DFT results

Compound, Symmetry, System, Theory, Result
C17H14CoN2O4, P-1, -, r²SCAN+rVV10, shear modulus μ 6.7 GPa; Young's modulus (Y) 18.0 GPa; Poisson coefficient 0.35; crystallographic density D_x 1.79 g/cm3; bulk modulus −V(∂P/∂V) 19.0 GPa; A^U 4.6
ScLaC, #59, -, r²SCAN+rVV10, interband ε_2 at 3 eV 11; interband ε_2 at 5 eV 6.0
LuKO2, #166, -, r2SCAN, atomic volume 15.2 A^3/atom
Ni3MgGe2, #191, -, r2SCAN, ΔH_f -0.25 eV/atom
LiNaK2SSe, #25, "(100) biaxial strain, ε = -0.5%", r2SCAN, "lowest q = 0 optical phonon frequency ν_opt (minus sign if imaginary) 81.46 cm^-1; relative permittivity ε_r (electronic contribution, averaged over directions) 3.461; n_avg (long-wavelength limit, mean over directions) 1.860"
FeSiN2, #33, -, r2SCAN, crystallographic density D_x 4.49 g/cm3; energy relative to competing phases 75 meV per atom; cohesive energy E_c 5.45 eV/atom
CuPd2W, #123, -, r2SCAN, bulk elastic modulus 214 GPa
GaZnSbTe, #25, -, r²SCAN+rVV10, bulk elastic modulus 53 GPa